Simulation summary

r2SCAN run on elpasolite AlKCs₂F₆ in No. 225 finished: volume = 17.4 Å³/atom
r2SCAN+rVV10 run on Ta₄HgMg₇O₁₈ in No. 143 finished: theoretical band gap = 3.14 eV
AFQMC on cohesion (against r2SCAN+rVV10) run on KNa2PS4 in I-42m finished: correction by AFQMC to the cohesive energy = -0.03 eV per atom
HSE03 run on ScCl₃ in No. 221 finished: theoretical smallest direct gap = 4.420 eV